Within r2SCAN, KNaOsO$_4$ in I-4, tetragonal is found to have a cell volume V of 269.4 Å³ and a number of formula units Z of 2.
TiTa$_4$Nb$_5$ in P4/mmm, tetragonal was studied in PBEsol, where its cell volume V (Z = 1) equals 174.8 Å³.
GeSi2 in P-3m1 was studied in optB88-vdW, where its cell volume V (Z = 2) equals 129.5 Å³ and its volume per atom equals 21.58 Å³.
Within r2SCAN, MgBePbGeAs$_4$ in C2, monoclinic is found to have a cell volume V of 1156 Å³ and a number of atoms in the cell of 48.
Within PBE, Pd$_3$Pb in Pm-3m, cubic is found to have a cell volume V (4 atoms) of 69.48 Å³ and a volume per atom of 17.37 Å³.
Within r2SCAN, Hf$_6$CN$_5$ in C2/m, monoclinic is found to have a cell volume V (24 atoms) of 282.0 Å³.
Sr2Ca2Mg2AsP3 in Cm was studied in PET-OMat-S+D3(BJ) (machine-learned potential), where its cell volume V equals 484.8 Å³ and its number of atoms in the cell equals 20.
Within r2SCAN, Cs$_2$GeTe$_4$ in Pnma, orthorhombic is found to have a cell volume V (Z = 4) of 1164 Å³ and a volume per atom of 41.58 Å³.
CaLaAgSe$_3$ in P2$_1$/m, monoclinic was studied in r2SCAN+rVV10, where its cell volume V equals 319.7 Å³ and its number of atoms in the cell equals 12.
Ba$_2$PF in R-3m, rhombohedral was studied in r2SCAN, where its cell volume V (hexagonal axes, Z = 3) equals 348.0 Å³.
Within r2SCAN, LuCrB4 in Pbam is found to have a cell volume V of 225.6 Å³, a number of formula units Z of 4 and a volume per atom of 9.400 Å³.
Within rVV10, Ag$_2$HfCl$_6$ in P-31m, trigonal is found to have a cell volume V (Z = 1) of 230.1 Å³.
Within r2SCAN, VIr$_4$Ni$_3$ in I4/mmm, tetragonal is found to have a cell volume V (Z = 2) of 203.0 Å³.
Zr$_2$AgCu$_3$ in P3m1, trigonal was studied in PBEsol, where its cell volume V (6 atoms) equals 95.47 Å³ and its volume per atom equals 15.91 Å³.
Within WC, B1 iron(II) oxide is found to have a cell volume V of 76.71 Å³ and a number of formula units Z of 4.
FeSb in P63/mmc was studied in PBE (remark: not the ground state), where its cell volume V (4 atoms) equals 70.00 Å³.
Within PBE, SrTiRu$_2$Si$_2$ in P4mm, tetragonal is found to have a cell volume V (Z = 1) of 122.1 Å³.
MgZnSe2 in Fd-3m was studied in PET-OMat-S (machine-learned potential), where its cell volume V equals 1294 Å³ and its number of formula units Z equals 16.
Within r2SCAN+D3(BJ), Hf3WO8 in P-4m2 is found to have a cell volume V (12 atoms) of 128.1 Å³ and a volume per atom of 10.67 Å³.
Within HSE06, In$_2$GaAlAs$_4$ in I-4, tetragonal is found to have a cell volume V of 408.3 Å³, a number of atoms in the cell of 16 and a volume per atom of 25.52 Å³.
iron(II) niobate in P4$_2$/mnm, tetragonal was studied in r2SCAN+U, where its cell volume V equals 209.2 Å³, its number of formula units Z equals 2 and its volume per atom equals 11.62 Å³.
YNbRu2 in P4/mmm was studied in r2SCAN, where its cell volume V (4 atoms) equals 70.52 Å³.
Within r2SCAN+rVV10, La$_3$ScAs$_4$ in R-3m, rhombohedral is found to have a cell volume V (hexagonal axes, 24 atoms) of 648.5 Å³.
Cs2KPb3Po(CO3)2F3 in P3m1 was studied in r2SCAN, where its cell volume V equals 380.9 Å³ and its number of formula units Z equals 1.